Cu3Ni [P4/mmm] | r2SCAN+rVV10 | unit cell volume 44.00 Å³ | number of atoms in the cell 4
HfN8Sn3Zr2 [C2/m] | DFT (PBEsol) | unit cell volume 372.5 Å³ | number of atoms in the cell 28